formula, space group, method, longest Ge–neighbour distance in the first coordination sphere [Å]
ordered Si0.5Ge0.25Sn0.25, Pmm2, PBEsol, 2.594